DFT results

La2MgMnO6 (R-3) was studied in r²SCAN+U, where its average manganese spin moment with its induced spin polarisation included equals 3 μ_B.

Cr2VSe4 (C2/m) was studied in DFT (r2SCAN), where its average chromium spin moment with its induced spin polarisation included equals 2.86 μ_B and its average vanadium spin moment with its induced spin polarisation included equals 2.59 μ_B.

EuAg2SnS4 (I222) was studied in r²SCAN+U, where its average europium spin moment with its induced spin polarisation included equals 6.99 μ_B.

CsK2PdF6 (P2_1/c) was studied in DFT (r2SCAN), where its average palladium spin moment with its induced spin polarisation included equals 1 μ_B.